Calculated properties

## Sm$_2$SiO$_4$Se (Pbcm)
DFT-r2SCAN results
hole eff. mass (b direction): 0.33 m_0
effective mass of holes in the a direction: 22 m_0